First-principles data

Task: estimate the DFT (r2SCAN) result for LaHg2Cd [Fm-3m].
Answer: imaginary part of the dielectric constant due to interband transitions at 3 eV 13 and imaginary part of the dielectric constant due to interband transitions at 5 eV 4.7

Task: estimate the DFT (r2SCAN) result for BaIr2Zn5 [Immm].
Answer: imaginary part of the dielectric constant due to interband transitions at 3 eV 7.2 and imaginary part of the dielectric constant due to interband transitions at 5 eV 4.7

Task: estimate the DFT (r2SCAN) result for Ba4 N12 Te1 [No. 148].
Answer: imaginary part of the dielectric constant due to interband transitions at 3 eV 1.3 and imaginary part of the dielectric constant due to interband transitions at 5 eV 2.6

Q: What does DFT (r2SCAN) give for Sr3Pd4Sn4 [Immm]?
A: The imaginary part of the dielectric constant due to interband transitions at 3 eV is 5.8 and the imaginary part of the dielectric constant due to interband transitions at 5 eV is 5.4.

Task: estimate the DFT (r2SCAN) result for In1 N2 Ti4 Zn1 [No. 187].
Answer: imaginary part of the dielectric constant due to interband transitions at 0.5 eV 53, imaginary part of the dielectric constant due to interband transitions at 0.75 eV 44, imaginary part of the dielectric constant due to interband transitions at 1 eV 44, imaginary part of the dielectric constant due to interband transitions at 1.25 eV 34, imaginary part of the dielectric constant due to interband transitions at 1.5 eV 26 and imaginary part of the dielectric constant due to interband transitions at 2 eV 18

Q: What does DFT (r2SCAN) give for TiPd14Sn [P4/mmm]?
A: The imaginary part of the dielectric constant due to interband transitions at 3 eV is 12 and the imaginary part of the dielectric constant due to interband transitions at 5 eV is 5.3.

Task: estimate the DFT (r2SCAN) result for P2 Pd7 Y1 [No. 139].
Answer: imaginary part of the dielectric constant due to interband transitions at 0.5 eV 30, imaginary part of the dielectric constant due to interband transitions at 0.75 eV 20, imaginary part of the dielectric constant due to interband transitions at 1 eV 16, imaginary part of the dielectric constant due to interband transitions at 1.25 eV 12, imaginary part of the dielectric constant due to interband transitions at 1.5 eV 19 and imaginary part of the dielectric constant due to interband transitions at 2 eV 23

Q: What does DFT (r2SCAN) give for Pd5Cu3 [Cmmm]?
A: The imaginary part of the dielectric constant due to interband transitions at 3 eV is 9.6 and the imaginary part of the dielectric constant due to interband transitions at 5 eV is 6.3.

Task: estimate the DFT (r2SCAN) result for CaMg3Cu8 [R3m].
Answer: imaginary part of the dielectric constant due to interband transitions at 3 eV 7.7 and imaginary part of the dielectric constant due to interband transitions at 5 eV 4.2

Task: estimate the r2SCAN+rVV10 result for La4 Se1 Si1 Te2 [No. 10].
Answer: imaginary part of the dielectric constant due to interband transitions at 0.5 eV 14, imaginary part of the dielectric constant due to interband transitions at 0.75 eV 9.7, imaginary part of the dielectric constant due to interband transitions at 1 eV 4.6, imaginary part of the dielectric constant due to interband transitions at 1.25 eV 3.6, imaginary part of the dielectric constant due to interband transitions at 1.5 eV 5.7 and imaginary part of the dielectric constant due to interband transitions at 2 eV 5.6

Q: What does r2SCAN+rVV10 give for As4 Ba10 O3 [No. 139]?
A: The imaginary part of the dielectric constant due to interband transitions at 0.5 eV is 23, the imaginary part of the dielectric constant due to interband transitions at 0.75 eV is 8.9, the imaginary part of the dielectric constant due to interband transitions at 1 eV is 2.6, the imaginary part of the dielectric constant due to interband transitions at 1.25 eV is 0.91, the imaginary part of the dielectric constant due to interband transitions at 1.5 eV is 0.67 and the imaginary part of the dielectric constant due to interband transitions at 2 eV is 1.6.

Task: estimate the DFT (r2SCAN) result for Ga2 Mn1 Ti2 [No. 127].
Answer: imaginary part of the dielectric constant due to interband transitions at 3 eV 13 and imaginary part of the dielectric constant due to interband transitions at 5 eV 7.4

Task: estimate the DFT (r2SCAN) result for Ga4 In3 Sn2 [No. 2].
Answer: imaginary part of the dielectric constant due to interband transitions at 3 eV 10 and imaginary part of the dielectric constant due to interband transitions at 5 eV 2.2

Q: What does DFT (r2SCAN) give for Cr1 V1 W2 [No. 225]?
A: The imaginary part of the dielectric constant due to interband transitions at 0.5 eV is 59, the imaginary part of the dielectric constant due to interband transitions at 0.75 eV is 39, the imaginary part of the dielectric constant due to interband transitions at 1 eV is 42, the imaginary part of the dielectric constant due to interband transitions at 1.25 eV is 40, the imaginary part of the dielectric constant due to interband transitions at 1.5 eV is 29 and the imaginary part of the dielectric constant due to interband transitions at 2 eV is 27.

Task: estimate the DFT (r2SCAN) result for Cu1 Hf2 Mo1 [No. 225].
Answer: imaginary part of the dielectric constant due to interband transitions at 0.5 eV 50, imaginary part of the dielectric constant due to interband transitions at 0.75 eV 69, imaginary part of the dielectric constant due to interband transitions at 1 eV 53, imaginary part of the dielectric constant due to interband transitions at 1.25 eV 35, imaginary part of the dielectric constant due to interband transitions at 1.5 eV 30 and imaginary part of the dielectric constant due to interband transitions at 2 eV 23

Q: What does DFT (r2SCAN) give for In8 Mg4 Ni3 [No. 115]?
A: The imaginary part of the dielectric constant due to interband transitions at 3 eV is 11 and the imaginary part of the dielectric constant due to interband transitions at 5 eV is 3.0.

Q: What does DFT (r2SCAN) give for Ag1 Au6 Ba2 Ga1 [No. 166]?
A: The imaginary part of the dielectric constant due to interband transitions at 3 eV is 5.9 and the imaginary part of the dielectric constant due to interband transitions at 5 eV is 4.6.

Task: estimate the DFT (r2SCAN) result for ScZr3Ru4 [Pmmm].
Answer: imaginary part of the dielectric constant due to interband transitions at 0.5 eV 15, imaginary part of the dielectric constant due to interband transitions at 0.75 eV 18, imaginary part of the dielectric constant due to interband transitions at 1 eV 13, imaginary part of the dielectric constant due to interband transitions at 1.25 eV 22, imaginary part of the dielectric constant due to interband transitions at 1.5 eV 27 and imaginary part of the dielectric constant due to interband transitions at 2 eV 22

Q: What does DFT (r2SCAN) give for Mg1 Sc3 Se8 Y3 [No. 166]?
A: The imaginary part of the dielectric constant due to interband transitions at 3 eV is 0.35 and the imaginary part of the dielectric constant due to interband transitions at 5 eV is 8.7.

Task: estimate the DFT (r2SCAN) result for Ca2Co2Rh2IrB4 [Fmmm].
Answer: imaginary part of the dielectric constant due to interband transitions at 3 eV 9.9 and imaginary part of the dielectric constant due to interband transitions at 5 eV 6.9

Task: estimate the DFT (r2SCAN) result for Y3Pt7Ag2 [R-3m].
Answer: imaginary part of the dielectric constant due to interband transitions at 0.5 eV 84, imaginary part of the dielectric constant due to interband transitions at 0.75 eV 59, imaginary part of the dielectric constant due to interband transitions at 1 eV 44, imaginary part of the dielectric constant due to interband transitions at 1.25 eV 37, imaginary part of the dielectric constant due to interband transitions at 1.5 eV 31 and imaginary part of the dielectric constant due to interband transitions at 2 eV 22

Task: estimate the DFT (r2SCAN) result for Ni2Pd3Cu [P4/mmm].
Answer: imaginary part of the dielectric constant due to interband transitions at 3 eV 11 and imaginary part of the dielectric constant due to interband transitions at 5 eV 5.0

Q: What does DFT (r2SCAN) give for Zr4Sn [Imma]?
A: The imaginary part of the dielectric constant due to interband transitions at 3 eV is 17 and the imaginary part of the dielectric constant due to interband transitions at 5 eV is 9.7.

Q: What does DFT (r2SCAN) give for Al1 Ca1 Pd1 [No. 74]?
A: The imaginary part of the dielectric constant due to interband transitions at 0.5 eV is 71, the imaginary part of the dielectric constant due to interband transitions at 0.75 eV is 56, the imaginary part of the dielectric constant due to interband transitions at 1 eV is 27, the imaginary part of the dielectric constant due to interband transitions at 1.25 eV is 19, the imaginary part of the dielectric constant due to interband transitions at 1.5 eV is 15 and the imaginary part of the dielectric constant due to interband transitions at 2 eV is 12.

Task: estimate the DFT (r2SCAN) result for Cr2 Ge1 S4 [No. 227].
Answer: imaginary part of the dielectric constant due to interband transitions at 3 eV 8.1 and imaginary part of the dielectric constant due to interband transitions at 5 eV 9.2

Q: What does r2SCAN+rVV10 give for Ge1 La8 S3 Te4 [No. 166]?
A: The imaginary part of the dielectric constant due to interband transitions at 3 eV is 6.3 and the imaginary part of the dielectric constant due to interband transitions at 5 eV is 8.1.

Q: What does DFT (r2SCAN) give for Ag3 Zn1 [No. 12]?
A: The imaginary part of the dielectric constant due to interband transitions at 3 eV is 4.3 and the imaginary part of the dielectric constant due to interband transitions at 5 eV is 3.5.

Task: estimate the r2SCAN+rVV10 result for Pt2Te3 [R-3c].
Answer: imaginary part of the dielectric constant due to interband transitions at 3 eV 14 and imaginary part of the dielectric constant due to interband transitions at 5 eV 6.8

Q: What does DFT (r2SCAN) give for F1 La2 N1 [No. 166]?
A: The imaginary part of the dielectric constant due to interband transitions at 0.5 eV is 23, the imaginary part of the dielectric constant due to interband transitions at 0.75 eV is 37, the imaginary part of the dielectric constant due to interband transitions at 1 eV is 35, the imaginary part of the dielectric constant due to interband transitions at 1.25 eV is 18, the imaginary part of the dielectric constant due to interband transitions at 1.5 eV is 9.8 and the imaginary part of the dielectric constant due to interband transitions at 2 eV is 4.6.

Task: estimate the r2SCAN+rVV10 result for WMoTeSe2S [P3m1].
Answer: imaginary part of the dielectric constant due to interband transitions at 0.5 eV 0.02, imaginary part of the dielectric constant due to interband transitions at 0.75 eV 0.08, imaginary part of the dielectric constant due to interband transitions at 1 eV 0.29, imaginary part of the dielectric constant due to interband transitions at 1.25 eV 1.6, imaginary part of the dielectric constant due to interband transitions at 1.5 eV 4.0 and imaginary part of the dielectric constant due to interband transitions at 2 eV 8.5

Q: What does DFT (r2SCAN) give for Ni1 Pb3 Pt2 Y3 [No. 189]?
A: The imaginary part of the dielectric constant due to interband transitions at 0.5 eV is 39, the imaginary part of the dielectric constant due to interband transitions at 0.75 eV is 36, the imaginary part of the dielectric constant due to interband transitions at 1 eV is 24, the imaginary part of the dielectric constant due to interband transitions at 1.25 eV is 31, the imaginary part of the dielectric constant due to interband transitions at 1.5 eV is 31 and the imaginary part of the dielectric constant due to interband transitions at 2 eV is 21.

Q: What does DFT (r2SCAN) give for Y2RhGe3 [Pmm2]?
A: The imaginary part of the dielectric constant due to interband transitions at 0.5 eV is 56, the imaginary part of the dielectric constant due to interband transitions at 0.75 eV is 31, the imaginary part of the dielectric constant due to interband transitions at 1 eV is 30, the imaginary part of the dielectric constant due to interband transitions at 1.25 eV is 26, the imaginary part of the dielectric constant due to interband transitions at 1.5 eV is 24 and the imaginary part of the dielectric constant due to interband transitions at 2 eV is 19.